Computed values

| compound | symmetry | method | remark | direction-averaged optical dielectric constant | mean long-wavelength refractive index |
|---|---|---|---|---|---|
| Cd5S4Se | R3m | DFT-PBEsol | doubtful | 6.803 | 2.608 |
| KInGe$_2$O$_6$ | C2/c, No. 15 | DFT (r2SCAN) | - | 3.281 | 1.811 |